Computed values

| crystal | space group | case | method | result | experimental value |
|---|---|---|---|---|---|
| OsHfGe | Pnma | element: Ge | a learned potential, harmonic, on a structure that the potential relaxed and DFT didn't | first phononic band gap edge ratio from a machine-learned interatomic potential (upper/lower, 1 when there is no gap) 1.25; EZP (ML potential) 30.0 meV atom⁻¹; MLIP vibrational entropy S_vib at 298 K 103.8 J/(mol K); MLIP-predicted mean germanium phonon frequency 227 cm^-1; rms displacement of Ge along one axis at 298 K from a machine-learned potential 0.065 Å | - |
| AlB2-type ZrB2 | - | - | DFT-PBEsol | average linear CTE at room temperature 4.656 ppm/°C; mean Gruneisen parameter ⟨γ⟩ (300 K) 1.330; isobaric heat capacity at room temperature 48.18 J/(mol K); entropy (298.15 K) 34.89 J/(mol K) | linear thermal expansion coefficient = 5.9 10⁻⁶/K (300 to 1300 K), heat capacity = 48.6 J/(mol K) (298 K), standard entropy = 35.84 J/(mol K) (C32) |
| In4NiYb | Cmcm | - | r2SCAN, harmonic | harmonic vibrational entropy at 298 K from r2SCAN 264.6 J/(mol K); ω_min at cell-doubling q-points (r2SCAN, negative if imaginary) 29 cm^-1; r2SCAN maximum zone-center phonon frequency without the nonanalytic correction 216 cm^-1; mean phonon wavenumber at the r²SCAN level 109 cm^-1; r2SCAN-calculated energy of zero-point motion 20.2 meV atom⁻¹; largest-magnitude imaginary frequency in the r2SCAN phonon spectrum (shown as negative, 0 if none) 0 cm^-1 | - |
| AlGa2Sb3 | P3m1 | - | DFT-PBEsol | lowest optical phonon frequency at Γ (imaginary shown as negative) 41.65 cm^-1; average linear CTE at room temperature 5.334 ppm/°C; linear thermal expansivity normal to the c-axis at room temperature 5.224 ppm/°C; linear thermal expansion coefficient parallel to the c axis at room temperature 5.552 ppm/°C; mean Gruneisen parameter ⟨γ⟩ (300 K) 0.623; isobaric heat capacity at room temperature 141.12 J/(mol K) | - |
| InMg2Sc3 | P-3m1 | element: Mg | a learned potential, harmonic, on a structure that the potential relaxed and DFT didn't | first phononic band gap edge ratio from a machine-learned interatomic potential (upper/lower, 1 when there is no gap) 1.14; EZP (ML potential) 32.3 meV atom⁻¹; MLIP vibrational entropy S_vib at 298 K 195.6 J/(mol K); MLIP-predicted mean magnesium phonon frequency 221 cm^-1; rms displacement of Mg along one axis at 298 K from a machine-learned potential 0.105 Å | - |
| K2Pt | Fm-3m | - | DFT-PBEsol | lowest optical phonon frequency at Γ (imaginary shown as negative) 93.15 cm^-1; average linear CTE at room temperature 27.89 ppm/°C; mean Gruneisen parameter ⟨γ⟩ (300 K) 1.211; isobaric heat capacity at room temperature 75.87 J/(mol K); entropy (298.15 K) 149.67 J/(mol K) | - |
| KTaCl6 | I-4 | - | a learned potential, harmonic, at constant volume, on a structure that the potential relaxed and DFT didn't | harmonic vibrational heat capacity at T = 298 K using a machine-learning force field (MLFF) 186.4 J/(mol K) | - |
| SnNb4HfC4 | R-3m | - | PBEsol, quasi-harmonic to first order, at constant pressure | isobaric heat capacity Cp at room temperature (PBEsol) 196 J/(mol K) | - |